Calculated properties

B-niobium pentoxide [No. 15]; r²SCAN; Frohlich binding (hole): 333 meV; Frohlich binding (electron): 203 meV
MgHg2CdSe4 [No. 121]; r²SCAN; Frohlich binding (hole): 22 meV; Frohlich binding (electron): 9 meV
alpha-BaZn2As2 [Pnma]; r²SCAN; Frohlich binding (hole): 12 meV; Frohlich binding (electron): 13 meV
IrSiS [P21/c]; r²SCAN; Frohlich binding (hole): 9 meV; Frohlich binding (electron): 16 meV